First-principles data

* Y₅BTe₄ (I4): r2SCAN+rVV10 real part of the dielectric constant at a wavelength of 633 nm 5.4, absorptive part ε2 of the complex permittivity for 633 nm light 5.8
* Ca₂Zn₃In (Fmmm): r²SCAN real part of the dielectric constant at a wavelength of 633 nm -14, absorptive part ε2 of the complex permittivity for 633 nm light 9.8
* Y2Cu2Al3 (C2/m): r²SCAN real part of the dielectric constant at a wavelength of 633 nm -3.5, absorptive part ε2 of the complex permittivity for 633 nm light 21
* BaSrAuSi3 (Fmmm): r²SCAN real part of the dielectric constant at a wavelength of 633 nm 10, absorptive part ε2 of the complex permittivity for 633 nm light 14
* SrPdCuGa₂ (I4̄m2): r²SCAN real part of the dielectric constant at a wavelength of 633 nm -10, absorptive part ε2 of the complex permittivity for 633 nm light 14
* BaSrPdAg (F-43m): r²SCAN real part of the dielectric constant at a wavelength of 633 nm 1.1, absorptive part ε2 of the complex permittivity for 633 nm light 13
* CoNiAl₂ (P4/mmm): r²SCAN real part of the dielectric constant at a wavelength of 633 nm 0.86, absorptive part ε2 of the complex permittivity for 633 nm light 11
* Ca₈MgCu₂ (C2/m): r²SCAN real part of the dielectric constant at a wavelength of 633 nm -9.9, absorptive part ε2 of the complex permittivity for 633 nm light 6.2
* Zr4Ni2Al5 (P2/m): r²SCAN real part of the dielectric constant at a wavelength of 633 nm 1.9, absorptive part ε2 of the complex permittivity for 633 nm light 24
* L12 LiAl₃: r²SCAN real part of the dielectric constant at a wavelength of 633 nm -22, absorptive part ε2 of the complex permittivity for 633 nm light 36
* Ni₃Sn₂As₂ (R3̄m): r²SCAN real part of the dielectric constant at a wavelength of 633 nm 6.1, absorptive part ε2 of the complex permittivity for 633 nm light 28
* ScNiPd (C2/m): r²SCAN real part of the dielectric constant at a wavelength of 633 nm -0.87, absorptive part ε2 of the complex permittivity for 633 nm light 22
* Sc4B3C4 (Cmmm): r²SCAN real part of the dielectric constant at a wavelength of 633 nm 5.8, absorptive part ε2 of the complex permittivity for 633 nm light 8.7
* La2Rh2Zn (Immm): r²SCAN real part of the dielectric constant at a wavelength of 633 nm 3.7, absorptive part ε2 of the complex permittivity for 633 nm light 15
* Ba₂Au₃ZnBi₄ (P4̄m2): r2SCAN+rVV10 real part of the dielectric constant at a wavelength of 633 nm 0.90, absorptive part ε2 of the complex permittivity for 633 nm light 18
* Sr₂Pt₃AlGe₄ (P4̄m2): r²SCAN real part of the dielectric constant at a wavelength of 633 nm -3.6, absorptive part ε2 of the complex permittivity for 633 nm light 12
* GdZrAu₂Ga₂ (P6̄m2): r²SCAN real part of the dielectric constant at a wavelength of 633 nm 4.4, absorptive part ε2 of the complex permittivity for 633 nm light 21
* Ag₇Au₃Al (P3m1): r²SCAN real part of the dielectric constant at a wavelength of 633 nm -17, absorptive part ε2 of the complex permittivity for 633 nm light 7.1
* Mg₃Pd₄In (I4/mmm): r²SCAN real part of the dielectric constant at a wavelength of 633 nm -8.3, absorptive part ε2 of the complex permittivity for 633 nm light 5.7
* Fe2NiPd (I4/mmm): r²SCAN real part of the dielectric constant at a wavelength of 633 nm -7.6, absorptive part ε2 of the complex permittivity for 633 nm light 25
* TiPd12Cu3 (P4/mmm): r²SCAN real part of the dielectric constant at a wavelength of 633 nm -13, absorptive part ε2 of the complex permittivity for 633 nm light 22
* Mg3Ag4Al2 (C2/m): r²SCAN real part of the dielectric constant at a wavelength of 633 nm -14, absorptive part ε2 of the complex permittivity for 633 nm light 22
* Hf₂MoAl (P4/mmm): r²SCAN real part of the dielectric constant at a wavelength of 633 nm 10, absorptive part ε2 of the complex permittivity for 633 nm light 17
* BiScS₂ (R3̄m): r²SCAN real part of the dielectric constant at a wavelength of 633 nm 9.6, absorptive part ε2 of the complex permittivity for 633 nm light 6.3
* HfZn₂Ga (P4/mmm): r²SCAN real part of the dielectric constant at a wavelength of 633 nm 11, absorptive part ε2 of the complex permittivity for 633 nm light 15
* Ba₂Cd₃In (Cm): r²SCAN real part of the dielectric constant at a wavelength of 633 nm -5.8, absorptive part ε2 of the complex permittivity for 633 nm light 17
* BeAlB (F4̄3m): r²SCAN real part of the dielectric constant at a wavelength of 633 nm 14, absorptive part ε2 of the complex permittivity for 633 nm light 0.00
* Fe₂Rh (Cmcm): r²SCAN real part of the dielectric constant at a wavelength of 633 nm 2.4, absorptive part ε2 of the complex permittivity for 633 nm light 24
* Sc₄Rh₂PdGa (R3̄m): r²SCAN real part of the dielectric constant at a wavelength of 633 nm -2.1, absorptive part ε2 of the complex permittivity for 633 nm light 6.9
* SrMg₃Pd₂ (P6/mmm): r²SCAN real part of the dielectric constant at a wavelength of 633 nm -12, absorptive part ε2 of the complex permittivity for 633 nm light 5.3
* Pd₃Ag₂Ga₈ (P2/m): r²SCAN real part of the dielectric constant at a wavelength of 633 nm -13, absorptive part ε2 of the complex permittivity for 633 nm light 24
* Ca₂Pt₄ZnGa₃ (P4̄m2): r²SCAN real part of the dielectric constant at a wavelength of 633 nm -11, absorptive part ε2 of the complex permittivity for 633 nm light 16